Computed values

Pm₃₀CaN₃₀S (space group R-3)
functional: r2SCAN
ρ: 7.74 g/cm³

La2GdO3 (space group Immm), (010) surface
functional: r2SCAN
work function Φ: 2.9 eV

CH₆N₂OS (space group P2₁/c)
functional: HSE06
theoretical band gap: 4.9 eV

monolayer MoS2 on IrO2(110)
functional: r²SCAN+rVV10
work per unit area to rigidly separate the interface: 0.685 J/m2
monolayer–substrate separation: 2.047 Å
work function Φ of the contact: 6.014 eV
vacuum level (VL) shift due to the added sheet: -0.708 eV